First-principles data

## sodium silver chloride Na2AgCl3 (space group Fmmm, No. 69)
PBEsol results
unit cell volume: 508.7 Å³
number of formula units Z: 4
volume per atom: 21.20 Å³

## copper cadmium gallium selenide CuCd2GaSe4 (space group I-4, No. 82)
PBEsol results
unit cell volume: 393.1 Å³
number of formula units Z: 2

## SrOs2O6 (space group P-31m)
PBEsol results
unit cell volume (9 atoms): 123.7 Å³

## Y6CSe3S2 (space group C2/m, No. 12)
r2SCAN results
unit cell volume (Z = 2): 523.9 Å³

## calcium rhodium beryllium silicide CaRhBeSi2 (space group P4/nmm, No. 129)
PBE results
unit cell volume: 159.4 Å³
number of atoms in the cell: 10
volume per atom: 15.94 Å³

## lead zirconium titanium oxide Pb3ZrTi2O9 (space group P4/mmm, No. 123)
SevenNet-0 (machine-learned potential) results
unit cell volume (Z = 1): 201.0 Å³

## zirconium tin platinum sulfide Zr2SnPtS8 (space group C2/m, No. 12)
PET-MAD-S 1.6 (machine-learned potential) results
unit cell volume (24 atoms): 551.7 Å³

## chalcopyrite CuFeS2
AM05 results
unit cell volume (16 atoms): 271.5 Å³

## intermetallic LaAgAu2 (space group I4/mmm, No. 139)
LDA results
unit cell volume (Z = 2): 168.8 Å³

## magnesium manganese oxide MgMnO3 (space group R-3, No. 148)
HSE06 results
unit cell volume (hexagonal axes): 287.4 Å³
number of atoms in the cell: 30

## Zr5VAu2 (space group P-4m2)
PET-OMat-S (machine-learned potential) results
remark: not the ground state
unit cell volume (8 atoms): 161.0 Å³

## AgHgInS3 (space group Cm)
PET-OMat-S (machine-learned potential) results
unit cell volume (12 atoms): 310.1 Å³
volume per atom: 25.85 Å³